Simulation summary

| formula | space group | functional | result |
|---|---|---|---|
| Mg2SSe | P3m1 | LDA+U | cell volume (4 atoms) 94.14 Å³; volume per atom 23.54 Å³ |
| HfGe$_2$N$_4$ | No. 62 | DFT-r2SCAN | cell volume V (Z = 8) 688.2 Å³; volume per atom 12.29 Å³ |
| indium monotelluride | No. 140 | DFT (LDA) | unit cell volume 476.0 Å³; number of atoms in the cell 16 |
| TaNbTi4Mo2 | P-4m2 | PET-OMat-S (machine-learned potential) | unit cell volume 135.0 Å³; number of atoms in the cell 8 |